Formula & Space group & Theory & Result \\
\hline
SrNi2(PO4)2·2H2O & C2/m & r2SCAN+U & mean net atomic charge of Sr from Bader analysis 1.71 e; mean net atomic charge of Ni from Bader analysis 1.40 e; mean net atomic charge of H from Bader analysis 0.65 e; mean net atomic charge of P from Bader analysis 3.87 e; mean net atomic charge of O from Bader analysis -1.48 e \\
Heusler Au2TiIn & - & r2SCAN & mean net atomic charge of Au from Bader analysis -1.06 e; mean net atomic charge of Ti from Bader analysis 1.49 e; mean net atomic charge of In from Bader analysis 0.64 e \\
Sc2ZrNiCu2Ga3 & Amm2 & r2SCAN & mean net atomic charge of Sc from Bader analysis 1.56 e; mean net atomic charge of Zr from Bader analysis 1.51 e; mean net atomic charge of Ni from Bader analysis -0.92 e; mean net atomic charge of Cu from Bader analysis -1.23 e; mean net atomic charge of Ga from Bader analysis -0.42 e \\
rubidium sodium lead chloride (Rb2NaPbCl5) & Cmc2_1 & r2SCAN+rVV10 & mean net atomic charge of Rb from Bader analysis 0.86 e; mean net atomic charge of Na from Bader analysis 0.87 e; mean net atomic charge of Pb from Bader analysis 1.32 e; mean net atomic charge of Cl from Bader analysis -0.78 e \\
Ca-Zn-Al compound CaZnAl3 & I4mm & r2SCAN & mean net atomic charge of Ca from Bader analysis 1.37 e; mean net atomic charge of Zn from Bader analysis -1.80 e; mean net atomic charge of Al from Bader analysis 0.14 e \\
ScAsO4 & Cmcm & r2SCAN & mean net atomic charge of Sc from Bader analysis 2.19 e; mean net atomic charge of As from Bader analysis 2.87 e; mean net atomic charge of O from Bader analysis -1.26 e \\
TiAu2Zn2 & Cmcm & r2SCAN & mean net atomic charge of Ti from Bader analysis 1.48 e; mean net atomic charge of Au from Bader analysis -0.98 e; mean net atomic charge of Zn from Bader analysis 0.24 e \\
Sr-Mg-Ir compound Sr2MgIr & R3m & r2SCAN+rVV10 & mean net atomic charge of Sr from Bader analysis 1.04 e; mean net atomic charge of Mg from Bader analysis 1.21 e; mean net atomic charge of Ir from Bader analysis -3.28 e \\